Simulation summary

| Crystal | Space group | Method | Absolute difference between the RPA and DFT formation energies [eV/atom] |
|---|---|---|---|
| Mg₃Pd | P6₃/mmc | derived from r²SCAN and from the RPA on formation and cohesion (on r²SCAN's orbitals) | 0.008 |
| Zr₈N₅ | R3̄m | derived from r²SCAN and from the RPA on formation and cohesion (on r²SCAN's orbitals) | 0.075 |